DFT results

Calculations on Ba2Pt [R-3m] with DFT (PBEsol) yield a logarithmic average phonon frequency ω_log of 6.4 meV and a λ⟨ω²⟩ of 9 meV².
With DFT (PBE), we obtain for Ge3 Pr2 Zn6 [P-62m] (remark: 4f moments left out) a magnetic moment per atom of 0.0 μ_B/atom.
Calculations on B2 Fe1 Ni1 [Pmn2₁] with DFT (r2SCAN) (remark: doubtful: it includes the strain energy of another functional's geometry) yield a formation energy from the elements of -0.2 eV per atom.
Calculations on Au1 Cl1 O1 [R-3] with hybrid DFT (HSE06) yield a computed Eg^dir of 2.50 eV.
Calculations on Ca1 Ga2 [P6₃/mmc] with MACE-MPA-0 (machine-learned potential) yield a volume per atom of 21 Å³/atom.
Calculations on wurtzite ZnO [P6₃mc] (ε_biax = +1.6% in the (0001) plane, all other strains zero) with DFT (PBEsol) yield a nearest-neighbor distance averaged over all atoms of 1.995 Å, a shortest O nearest-neighbour distance of 1.995 Å and a maximum distance from O to its first-shell neighbors of 2.001 Å.
Calculations on B2 Er1 Fe2 [I4/mmm] (NM calculation) with DFT (r2SCAN) yield a mass per unit volume of 8.47 g/cc and a D(EF) of 1.192 per eV per atom.
Calculations on TaMnNi2 [I-4m2] (transition: Curie) with PBE force theorem, mean field yield a Curie point from molecular-field theory with force-theorem exchange constants of 755 K.